DFT results

HSE run on wurtzite cadmium telluride, strained +1.5% in shear between [11-20] and [1-100] finished: lowest zone-center optical phonon frequency (negative if imaginary) = 30.18 cm^-1
r²SCAN run on HgLiNaF6 (space group #149) finished: lowest zone-center optical phonon frequency (negative if imaginary) = -118.5 cm^-1
PET-MAD-S 1.6 (machine-learned potential) run on SnHgNa2Cl6 (space group #146) finished: lowest zone-center optical phonon frequency (negative if imaginary) = 43.01 cm^-1
GGA-PBEsol run on Al2In2AsSb3 (space group #115), lattice parameters set to In2Al2PSb3 values finished: lowest zone-center optical phonon frequency (negative if imaginary) = 40.61 cm^-1
r²SCAN run on YZrTaO6 (space group P42nm), on the lattice of ScZrTaO6 finished: lowest zone-center optical phonon frequency (negative if imaginary) = -65.99 cm^-1, ⟨ε_∞⟩ = 4.528, direction-averaged n(0) = 2.128, linear birefringence (e-ray index minus o-ray index) = 0.081
GGA-PBEsol run on Au2KPSe4 (space group #23), 4.5 GPa finished: lowest zone-center optical phonon frequency (negative if imaginary) = -39.31 cm^-1
rVV10 run on GaTlSSe (space group #186), biaxially strained by +1.2% in the (0001) plane finished: lowest zone-center optical phonon frequency (negative if imaginary) = 16.19 cm^-1
r2SCAN+D4 run on ZnCdMgO3 (space group #164), [0001] axis strained uniaxially by -3% finished: lowest zone-center optical phonon frequency (negative if imaginary) = 66.29 cm^-1, ⟨ε_∞⟩ = 4.384, direction-averaged n(0) = 2.094
SevenNet-0 (machine-learned potential) run on Co2NiSi3P6 (space group C2), +2.4% biaxial strain in the (010) plane (remark: doubtful: it relaxed to a cell whose proportions differ from the given one's by over 8%) finished: lowest zone-center optical phonon frequency (negative if imaginary) = 48.01 cm^-1
HISS run on AlAg2Ca3 (space group #123) finished: lowest zone-center optical phonon frequency (negative if imaginary) = 57.96 cm^-1
PET-OMat-S (machine-learned potential) run on CdNiF6 (space group #148) finished: lowest zone-center optical phonon frequency (negative if imaginary) = 99.51 cm^-1
r²SCAN run on Sc3Te2Se (space group #164), [0001] axis strained uniaxially by -3% finished: lowest zone-center optical phonon frequency (negative if imaginary) = 100.0 cm^-1
r²SCAN run on gallium tantalate (GaTaO4) (space group #65) finished: lowest zone-center optical phonon frequency (negative if imaginary) = 89.96 cm^-1
Stillinger-Weber (force field) run on Cd6SeS3Te2 (space group C2), +3.6% shear strain between [100] and [010] finished: lowest zone-center optical phonon frequency (negative if imaginary) = 76.44 cm^-1
r²SCAN run on BiLi2Rb4Sb (space group #38), [001] axis strained uniaxially by -3% finished: lowest zone-center optical phonon frequency (negative if imaginary) = 40.96 cm^-1
PET-MAD-S 1.6 (machine-learned potential) run on TaTi2Ge6 (space group #21) finished: lowest zone-center optical phonon frequency (negative if imaginary) = 100.8 cm^-1
SevenNet-l3i5 (machine-learned potential) run on Rb5KO2Te (space group P4/mmm) finished: lowest zone-center optical phonon frequency (negative if imaginary) = 37.43 cm^-1
r²SCAN run on gallium monoxide (GaO) (space group #44) finished: lowest zone-center optical phonon frequency (negative if imaginary) = 142.6 cm^-1, ⟨ε_∞⟩ = 4.104, direction-averaged n(0) = 2.026
MACE-MPA-0 (machine-learned potential) run on InAlAsSb (space group Pmm2) finished: lowest zone-center optical phonon frequency (negative if imaginary) = 38.50 cm^-1
GGA-PBEsol run on YSc2N3 (space group #71) (remark: doubtful) finished: lowest zone-center optical phonon frequency (negative if imaginary) = 155.9 cm^-1
GGA-PBEsol run on HfCuN2 (space group #141) finished: lowest zone-center optical phonon frequency (negative if imaginary) = 85.82 cm^-1
r²SCAN run on Nb2CaBaB8 (space group #71) finished: lowest zone-center optical phonon frequency (negative if imaginary) = 108.6 cm^-1
PET-OMat-S (machine-learned potential) run on ZrAg2P2 (space group #164) finished: lowest zone-center optical phonon frequency (negative if imaginary) = 85.14 cm^-1
r²SCAN run on gadolinium pyrosilicate (Gd2Si2O7) (space group #12) finished: lowest zone-center optical phonon frequency (negative if imaginary) = 75.23 cm^-1